First-principles data

According to HSE06 with r2SCAN's spin-orbit shift, the 2D heterostructure zirconium nitride chloride/bismuth triiodide has a calculated energy gap of the bottom layer of 2.16 eV and a calculated energy gap of the top layer of 2.88 eV.
At the HSE06 with r2SCAN's spin-orbit shift level, BiTeI on MgAl2S4 shows a calculated energy gap of the bottom layer of 3.02 eV and a calculated energy gap of the top layer of 1.17 eV.
According to HSE06 with r2SCAN's spin-orbit shift, the 2D heterostructure MoxW1−xTe2 (x = 0.5)/indium monoselenide has a calculated energy gap of the bottom layer of 2.388 eV and a calculated energy gap of the top layer of 1.286 eV.
According to HSE06 with r2SCAN's spin-orbit shift, SrFI on MoSe2 has a calculated energy gap of the bottom layer of 1.79 eV and a calculated energy gap of the top layer of 5.42 eV.
At the HSE06 with r2SCAN's spin-orbit shift level, the 2D heterostructure platinum dioxide/lead iodide shows a calculated energy gap of the bottom layer of 2.54 eV and a calculated energy gap of the top layer of 3.43 eV.
According to HSE06 with r2SCAN's spin-orbit shift, the 2D heterostructure gallium selenide/ZnPS3 has a calculated energy gap of the bottom layer of 3.43 eV and a calculated energy gap of the top layer of 2.98 eV.
According to HSE06 with r2SCAN's spin-orbit shift, SnO on PdS2 has a calculated energy gap of the bottom layer of 2.21 eV and a calculated energy gap of the top layer of 3.96 eV.